Simulation summary

FeNi₃Ge₄ (R3) was studied in DFT (r2SCAN), where its E_form equals -0.05 eV/atom.
Within DFT (r2SCAN), Cr₄SnSe₈ (R-3m) is found to have an EFG Vzz (Sn) of -2.98 ×10²¹ V/m² and an asymmetry parameter η of the Sn EFG tensor of 0.00.
V₄Zn (I4/mmm) was studied in DFT (r2SCAN), where its K0 equals 136 GPa.
Within r²SCAN+rVV10, Hg₃In₄Cl₄ (Amm2) is found to have an E_form of -0.69 eV/atom.
Within r²SCAN+rVV10, BaZn₃Sb₃ (P6₃/m) is found to have a theoretical E_gap with SO coupling of 0.00 eV.
Ba2TiSnS6 (P4mm) (-0.8% biaxial strain in the (001) plane) was studied in SevenNet-0 (machine-learned potential) (remark: doubtful: it relaxed to a cell whose proportions differ from the given one's by over 8%), where its strain energy per atom equals 0.900 meV/atom and its average in-plane stress (σxx + σyy)/2 (tensile > 0) equals -0.678 GPa.
Sc₃Au₂Zn (P-3m1) was studied in DFT (r2SCAN) (remark: metallic, and in good metals electrons carry most of the heat), where its B/G ratio equals 2.49, its P-wave velocity VP equals 4.30 km/s, its shear-wave speed cs equals 2.20 km/s, its Debye-averaged speed of sound equals 2.46 km/s, its θD equals 274 K and its minimum lattice thermal conductivity equals 0.68 W/mK.
Within DFT (r2SCAN), YScPd₄Zn₂ (R-3m) is found to have a Zn 3d PDOS per atom integrated over occupied states of 10 and a centre of gravity of the occupied Zn 3d states with respect to the Fermi energy of -7.29 eV.
A Cd_Si center in hexagonal C40 TiSi₂ (5.56% Cd doping) was studied in SOGGA, where its near-Fermi-level density of states (DOS, window half-width ≈ 0.4 eV) equals 0.511 states/eV per atom.
Within DFT (r2SCAN), imiterite Ag₂HgS₂ is found to have a wavenumber of the most intense infrared band of 325 cm^-1, an absolute infrared intensity of the most intense band of 229 km/mol, a total IR intensity of 916 km/mol and a max. polar LO freq. of 344 cm^-1.
Ta₂CrB₆ (P6/mmm) was studied in DFT (r2SCAN), where its plasma energy equals 5.60 eV, its RMS Fermi velocity equals 7.22 ×10⁵ m/s, its bulk resistivity × electron mean free path equals 12.2 ×10⁻¹⁶ Ω m², its lowest Drude plasma frequency equals 5.09 eV, its maximum plasma frequency equals 5.83 eV and its resistivity × MFP along the best axis equals 11.4 ×10⁻¹⁶ Ω m².
HfTe₅(021) surface (Cmcm) (terminated by half a plane of Te, with half a plane of Te and Te beneath) was studied in r²SCAN+rVV10, where its out-of-plane displacement of outer tellurium atoms (positive away from the slab centre) equals -0.25 angstrom.